Crystal & Symmetry & System & Theory & Remark & Result & lab value \\
\hline
Sr$_2$PdCu$_4$Si$_3$ & P$\bar{4}$m2 & - & DFT-r2SCAN & - & imaginary part of the dielectric constant due to interband transitions at 0.5 eV 66; imaginary part of the dielectric constant due to interband transitions at 0.75 eV 37; imaginary part of the dielectric constant due to interband transitions at 1 eV 27; imaginary part of the dielectric constant due to interband transitions at 1.25 eV 17; imaginary part of the dielectric constant due to interband transitions at 1.5 eV 15; imaginary part of the dielectric constant due to interband transitions at 2 eV 11 & - \\
TiNbMo4 & Cmmm & - & DFT-r2SCAN & - & imaginary part of the dielectric constant due to interband transitions at 3 eV 21; imaginary part of the dielectric constant due to interband transitions at 5 eV 18 & - \\
ZrB$_{12}$ (zirconium dodecaboride) & Fm$\bar{3}$m & - & DFT-r2SCAN & - & imaginary part of the dielectric constant due to interband transitions at 3 eV 8.7; imaginary part of the dielectric constant due to interband transitions at 5 eV 13 & - \\
LuZn$_2$Ga & Cmcm & - & PET-OMat-S (machine-learned potential) & - & bulk modulus B$_0$ 78 GPa & - \\
AgCo$_5$S$_8$ & F$\bar{4}$3m & - & DFT-HSE06 & - & calculated energy band gap 0.0 eV & - \\
Sc$_3$Sn & P6$_3$/mmc & - & DFT (LDA) & without LO-TO splitting & top zone-centre optical mode 255 cm^-1 & - \\
Cd$_2$OS & Cm & temp. 300 K & DFT-r2SCAN & - & upper cut-off frequency enclosing 50% of the integrated spectral thermal conductivity κ(ω) for 100 nm grains 53 cm^-1; upper cut-off frequency enclosing 90% of the integrated spectral thermal conductivity κ(ω) for 100 nm grains 129 cm^-1 & - \\
Bi2Sn2Te5 & P-3m1 & - & r2SCAN+rVV10 & - & imaginary part of the dielectric constant due to interband transitions at 3 eV 15; imaginary part of the dielectric constant due to interband transitions at 5 eV 4.5 & - \\
Sr$_2$Ca$_6$RhAg & Fm$\bar{3}$m & - & DFT-r2SCAN & - & elastic constant C$_{11}$ 43.3 GPa; elastic constant C$_{12}$ 13.1 GPa; elastic constant C$_{44}$ 10.1 GPa & - \\
La$_2$Pr$_2$O$_4$Se$_3$ & Amm2 & - & DFT-HSE06 & 4f levels left out & calculated direct band gap 2.30 eV & - \\
AuSbO$_4$ & I$\bar{4}$ & - & HLE16 & doubtful & m$_e$* 3.54 m₀ & - \\
Li$_4$FeSbO$_6$ & C2 & - & r2SCAN+U & - & highest lattice vibrational frequency 693 cm^-1; ω$_{LO}$,max at Γ 693 cm^-1; first moment of the normalized phonon density of states 368 cm^-1; Debye temperature θ$_D$ from the average phonon frequency 705 K; largest frequency gap in the phonon band structure 0 cm^-1; zero-point energy (ZPE) 68.4 meV per atom & - \\
Na$_3$H$_5$Se$_4$O$_{16}$ & P$\bar{1}$ & - & DFT-r2SCAN & - & hull distance 1 meV per atom; E$_{coh}$ 3.57 eV atom⁻¹; density ρ 3.07 g cm⁻³ & - \\
RaTl2Po2 & R-3m & - & r2SCAN+rVV10 & - & volume per atom 41 Å^3/atom & - \\
In4SnS8 & R3m & 119Sn Mössbauer spectrum & DFT-r2SCAN & - & Sn Mössbauer shift δ (w.r.t. CaSnO$_3$ or SnO$_2$) 1.16 mm/s; tin quadrupole splitting Δ -0.33 mm/s; principal component of the electric field gradient at the tin site 4.03 ×10²¹ V/m²; quadrupole asymmetry parameter for tin 0.00 & - \\
Ba$_2$CoZn$_4$ & I4/mmm & - & DFT-r2SCAN & - & electron occupation of the 5p subshell per barium atom 6.0; normalized first moment of the occupied Ba 5p projected density of states about E$_F$ -14.16 eV; electron occupation of the 3d subshell per cobalt atom 8.2; normalized first moment of the occupied Co 3d projected density of states about E$_F$ -1.75 eV; electron occupation of the 3d subshell per zinc atom 10; normalized first moment of the occupied Zn 3d projected density of states about E$_F$ -7.10 eV & - \\
ScZrMoTc3 & R3m & spin-orbit: if heavy & DFT-r2SCAN & - & ω$_{log}$ 15.3 meV; clean-limit London penetration depth (r2SCAN, with any spin-orbit correction) 57 nm; r2SCAN superconducting coherence length in the clean limit, including any spin-orbit correction 35 nm; r2SCAN pairing gap variation over the Fermi surface, with spin-orbit correction if any 44 %; product λ⟨ω²⟩ of EPC constant and mean square phonon frequency in r2SCAN, with any SOC correction 294 meV² & - \\
BaMg$_2$Zn$_2$Ge$_2$ & R$\bar{3}$m & - & DFT-r2SCAN & metallic, and in good metals electrons carry most of the heat & Pugh's ductility index (B/G) 1.84; v$_l$ 4.11 km s⁻¹; transverse elastic wave velocity v$_t$ 2.31 km s⁻¹; average acoustic velocity 2.57 km s⁻¹; θ$_D$ 274 K; minimum phonon thermal conductivity 0.62 W m-1 K-1 & - \\
α-V2O5 & Pmmn & +3% biaxial strain in the (100) plane, other dimensions held & DFT-r2SCAN & - & static k value 17 & unstrained V2O5 (Pmmn): static permittivity 13.8 \\
Cd(0001) on ZnO(10$\bar{1}$0) & - & - & r2SCAN+rVV10 & this method failed a lab check: a work of adhesion's change between two substrates & ideal work of separation (W$_{sep}$) 0.96 J/m²; W$_{adh}$ (upper limit 2 × metal surface energy) 0.92 J/m²; contact angle θ 0 ° & - \\
HgInSeCl & P3m1 & - & r2SCAN+rVV10 & - & m$_e$* 0.24 m₀ & - \\
La$_2$Rh$_5$Cu$_5$ & Pmmm & - & DFT-r2SCAN & - & C$_{abs}$/V of a small sphere in water (400–700 nm) 16 μm²/μm³; C$_{abs}$/V of a small sphere in water (700–1350 nm) 3.8 μm²/μm³ & - \\
1T-hafnium disulfide & P$\bar{3}$m1 & titanium-for-hafnium substitution, at the chemical potential limit most favorable to the defect & r2SCAN+rVV10 with HSE06 band edges & - & energy of formation for net charge +2 with the electron chemical potential at the VBM 1.06 eV; energy of formation for net charge 0 with the electron chemical potential at the VBM 0.25 eV; energy of formation for net charge -1 with the electron chemical potential at the VBM 1.78 eV; energy of formation for net charge -2 with the electron chemical potential at the VBM 4.05 eV & - \\
CaMgCu$_{10}$ & Pmmm & - & DFT-r2SCAN & - & magnetic moment 0.0 Bohr magnetons per atom & - \\